We ran r²SCAN on Pt<sub>2</sub>Mg<sub>9</sub>Ba (I4<sub>1</sub>/amd) and found that its energy above hull is 23 meV/atom, its cohesive energy is 2.82 eV/atom, its states at Fermi level is 0.60 per eV per atom, its unenhanced Sommerfeld coefficient is 17.0 mJ/(mol K²), its density is 4.62 g/cm³ and its formation energy with spin-orbit coupling is -0.410 eV/atom.

We ran r²SCAN on Nb<sub>2</sub>Hf<sub>4</sub>C<sub>3</sub>P<sub>3</sub> (C2/c) and found that its energy above hull is 16 meV/atom, its cohesive energy is 7.08 eV/atom, its states at Fermi level is 0.26 per eV per atom, its unenhanced Sommerfeld coefficient is 7.4 mJ/(mol K²), its density is 9.77 g/cm³ and its formation energy with spin-orbit coupling is -1.136 eV/atom.

When TaNb12Bi3 (Pmmm) is calculated with r²SCAN, the energy above hull is 0.0 meV/atom, the cohesive energy is 5.80 eV/atom, the states at Fermi level is 0.55 per eV per atom, the unenhanced Sommerfeld coefficient is 20.6 mJ/(mol K²), the density is 10.49 g/cm³ and the formation energy with spin-orbit coupling is -0.023 eV/atom.

When IrLa<sub>3</sub>Ca (P-1) is calculated with r²SCAN, the energy above hull is 32 meV/atom, the cohesive energy is 4.60 eV/atom, the states at Fermi level is 1.00 per eV per atom, the unenhanced Sommerfeld coefficient is 11.80 mJ/(mol K²), the density is 5.89 g/cm³ and the formation energy with spin-orbit coupling is -0.382 eV/atom.

When ordered La<sub>3</sub>SnTe<sub>1.5</sub>Se<sub>0.5</sub> (C2/m) is calculated with r2SCAN+rVV10, the energy above hull is 19 meV/atom, the cohesive energy is 5.19 eV/atom, the states at Fermi level is 0.37 per eV per atom, the unenhanced Sommerfeld coefficient is 5.22 mJ/(mol K²), the density is 6.31 g/cm³ and the formation energy with spin-orbit coupling is -1.646 eV/atom.

We ran r2SCAN+rVV10 on SiAs<sub>2</sub>Te<sub>4</sub> (R-3m) and found that its energy above hull is 113 meV/atom, its cohesive energy is 2.93 eV/atom, its states at Fermi level is 0.03 per eV per atom, its unenhanced Sommerfeld coefficient is 0.56 mJ/(mol K²), its density is 6.09 g/cm³ and its formation energy with spin-orbit coupling is 0.072 eV/atom.

We ran r²SCAN on CaCe2PuN4 (Imma) and found that its energy above hull is 22 meV/atom, its cohesive energy is 5.62 eV/atom, its states at Fermi level is 0.48 per eV per atom, its unenhanced Sommerfeld coefficient is 9.04 mJ/(mol K²) and its density is 8.11 g/cm³.

We ran r²SCAN on Zr<sub>2</sub>KF<sub>8</sub> (C2/m) and found that its energy above hull is 25 meV/atom, its cohesive energy is 5.55 eV/atom, its states at Fermi level is 0.26 per eV per atom, its unenhanced Sommerfeld coefficient is 6.7 mJ/(mol K²) and its density is 4.48 g/cm³.

When Co<sub>3</sub>Ta (R-3m) is calculated with r²SCAN, the energy above hull is 21 meV/atom, the cohesive energy is 5.62 eV/atom, the states at Fermi level is 0.75 per eV per atom, the unenhanced Sommerfeld coefficient is 7.08 mJ/(mol K²), the density is 12.54 g/cm³ and the formation energy with spin-orbit coupling is -0.088 eV/atom. Experimentally, Co3Ta (α, Cu3Au type, Pm-3m) has a density of 12.25 g/cm³ (X-ray density, metastable phase, X-ray diffraction).

We ran r²SCAN on Au<sub>8</sub>Ca<sub>3</sub>Si<sub>3</sub> (C2/m) and found that its energy above hull is 44 meV/atom, its cohesive energy is 3.94 eV/atom, its states at Fermi level is 0.35 per eV per atom, its unenhanced Sommerfeld coefficient is 11.6 mJ/(mol K²), its density is 10.86 g/cm³ and its formation energy with spin-orbit coupling is -0.551 eV/atom.

We ran r²SCAN on Sn<sub>5</sub>Au<sub>2</sub>Eu<sub>2</sub> (P2<sub>1</sub>/m) and found that its energy above hull is 22 meV/atom, its cohesive energy is 3.59 eV/atom, its states at Fermi level is 0.45 per eV per atom, its unenhanced Sommerfeld coefficient is 9.54 mJ/(mol K²), its density is 9.38 g/cm³ and its formation energy with spin-orbit coupling is -0.546 eV/atom.

When NpCoKS<sub>3</sub> (P2<sub>1</sub>/m) is calculated with r²SCAN, the energy above hull is 32 meV/atom, the cohesive energy is 4.59 eV/atom, the states at Fermi level is 0.19 per eV per atom, the unenhanced Sommerfeld coefficient is 2.70 mJ/(mol K²), the density is 4.73 g/cm³ and the formation energy with spin-orbit coupling is -1.450 eV/atom.

When Au<sub>3</sub>Sr<sub>2</sub>Ge<sub>5</sub> (Ibam) is calculated with r²SCAN, the energy above hull is 29 meV/atom, the cohesive energy is 3.78 eV/atom, the states at Fermi level is 0.30 per eV per atom, the unenhanced Sommerfeld coefficient is 7.1 mJ/(mol K²), the density is 8.67 g/cm³ and the formation energy with spin-orbit coupling is -0.472 eV/atom.

We ran r²SCAN on GaRuNiV (I-4m2) and found that its energy above hull is 59 meV/atom, its cohesive energy is 4.99 eV/atom, its states at Fermi level is 0.36 per eV per atom, its unenhanced Sommerfeld coefficient is 3.36 mJ/(mol K²) and its density is 9.19 g/cm³.

We ran r²SCAN on Ni5Al3 (Cmmm) and found that its energy above hull is 0.0 meV/atom, its cohesive energy is 4.81 eV/atom, its states at Fermi level is 0.47 per eV per atom, its unenhanced Sommerfeld coefficient is 8.88 mJ/(mol K²) and its density is 6.85 g/cm³. As measured, it has a density of 6.7 g/cm³.

When La2Pd4ZnSn3 (P-4m2) is calculated with r²SCAN, the energy above hull is 21 meV/atom, the cohesive energy is 4.38 eV/atom, the states at Fermi level is 0.57 per eV per atom, the unenhanced Sommerfeld coefficient is 13.5 mJ/(mol K²), the density is 8.48 g/cm³ and the formation energy with spin-orbit coupling is -0.822 eV/atom.